First-principles data

At the GGA-PBEsol level, rhombohedral Ge2SSe (R-3m, rhombohedral) shows a cell volume V (hexagonal axes) of 485.7 Å³ and a number of formula units Z of 6.
According to r2SCAN+rVV10, trigonal WMo2Se6 (P3m1, trigonal) has a cell volume V of 191.5 Å³ and a number of formula units Z of 1.
At the PET-OMat-S (machine-learned potential) level, tetragonal MnCoGa (I4mm, tetragonal) shows a cell volume V (6 atoms) of 76.56 Å³ and a volume per atom of 12.76 Å³.
At the rSCAN level, rhombohedral B2Al3P2As3 (R3m, rhombohedral) shows a cell volume V (hexagonal axes) of 546.2 Å³ and a number of formula units Z of 3.
At the r²SCAN level, orthorhombic Ir3O7 (Immm, orthorhombic) shows a cell volume V of 478.0 Å³ and a number of atoms in the cell of 40.
At the r²SCAN level, cubic Sr3Sn (Pm-3m, cubic) shows a cell volume V of 152.7 Å³, a number of formula units Z of 1 and a volume per atom of 38.17 Å³.
According to GGA-PBEsol, cubic ordered Mo0.25W0.75 (Fm-3m, cubic) has a cell volume V (16 atoms) of 249.6 Å³ and a volume per atom of 15.60 Å³.
According to BLYP, trigonal ordered Ga0.5Al0.5P (P3m1, trigonal) has a cell volume V (4 atoms) of 88.73 Å³.
At the r2SCAN+rVV10 level, monoclinic SrSn3Se4 (Pm, monoclinic) shows a cell volume V of 221.8 Å³, a number of formula units Z of 1 and a volume per atom of 27.72 Å³.
At the r2SCAN+U level, rhombohedral CuFeF6 (R-3, rhombohedral) shows a cell volume V (hexagonal axes) of 284.6 Å³ and a number of formula units Z of 3.
According to GGA-PBEsol, Ag2Cd (R-3m) has a cell volume V (hexagonal axes) of 158.6 Å³ and a number of atoms in the cell of 9.
According to r2SCAN+rVV10, KMgAs (P4/nmm) has a cell volume V (6 atoms) of 158.1 Å³.
At the r²SCAN level, body-centered cubic Ag shows a cell volume V of 34.99 Å³, a number of atoms in the cell of 2 and a volume per atom of 17.50 Å³.
At the r2SCAN+rVV10 level, monoclinic C16H14BrNO4 (P21, monoclinic) shows a cell volume V of 681.1 Å³ and a number of formula units Z of 2.
According to PBE+D3(BJ), 1T-TaS2 (P-3m1, trigonal) has a cell volume V (3 atoms) of 55.65 Å³.
At the PBE0 level, monazite SmPO4 shows a cell volume V (Z = 4) of 285.8 Å³.
According to HSE, NbCu2Al (P4/mmm) has a cell volume V (Z = 1) of 55.76 Å³.
At the GGA-PBEsol level, rhombohedral CsICl2 (R-3m, rhombohedral) shows a cell volume V (hexagonal axes) of 412.0 Å³ and a number of atoms in the cell of 12.
According to LDA, monoclinic In3ScN4 (Pc, monoclinic) has a cell volume V of 238.3 Å³, a number of formula units Z of 2 and a volume per atom of 14.89 Å³.
At the r²SCAN level, trigonal SrMg2MnH8 (P-3m1, trigonal) shows a cell volume V (Z = 1) of 117.4 Å³.
At the MACE-MPA-0 (machine-learned potential) level, hexagonal YAsO4 (P6222, hexagonal) shows a cell volume V of 425.5 Å³, a number of formula units Z of 3 and a volume per atom of 23.64 Å³.
At the r²SCAN level, orthorhombic LaCo2Ga5 (Immm, orthorhombic) shows a cell volume V (16 atoms) of 268.8 Å³ and a volume per atom of 16.80 Å³.
At the MS2 level, orthorhombic TiIrSi2 (Pmc21, orthorhombic) shows a cell volume V (8 atoms) of 111.8 Å³ and a volume per atom of 13.98 Å³.
According to r²SCAN, Sr3H2(BH4)2F2 (P-1) has a cell volume V (Z = 4) of 745.3 Å³ and a volume per atom of 10.96 Å³.
According to r²SCAN, monoclinic Cu2Cd5InS8 (P2, monoclinic) has a cell volume V of 371.7 Å³ and a number of atoms in the cell of 16.
According to vdW-DF-C09, WO3 (Pm-3m) has a cell volume V of 55.48 Å³, a number of atoms in the cell of 4 and a volume per atom of 13.87 Å³.
At the PET-OMAD-S (machine-learned potential) level, orthorhombic AgAl (Cmmm, orthorhombic) shows a cell volume V of 65.78 Å³, a number of atoms in the cell of 4 and a volume per atom of 16.45 Å³.
At the r2SCAN+U level, orthorhombic KSrTiF6 (Imma, orthorhombic) shows a cell volume V of 593.3 Å³, a number of atoms in the cell of 36 and a volume per atom of 16.48 Å³.
At the r²SCAN level, tetragonal TiNi2Cu (I4/mmm, tetragonal) shows a cell volume V of 94.16 Å³ and a number of formula units Z of 2.
At the r²SCAN level, CoPt4Cu3 (I4/mmm) shows a cell volume V of 216.2 Å³, a number of atoms in the cell of 16 and a volume per atom of 13.51 Å³.
According to PET-MAD-S 1.6 (machine-learned potential), trigonal CuGaSe2 (P3m1, trigonal) has a cell volume V (4 atoms) of 88.44 Å³.
At the PBE+D4 level, zincblende GaAs (F-43m, cubic) shows a cell volume V of 183.5 Å³, a number of formula units Z of 4 and a volume per atom of 22.94 Å³.